TlCoUS3 [Cmcm, orthorhombic] by r2SCAN → Drude plasma energy ħΩ_p 1.55 eV, RMS Fermi velocity 2.83 ×10⁵ m/s, resistivity–mean free path product (ρλ) 62.0 ×10⁻¹⁶ Ω m², plasma frequency along the direction where it is lowest 0.23 eV, maximum plasma frequency 1.97 eV, ρλ product along the best axis 41.3 ×10⁻¹⁶ Ω m²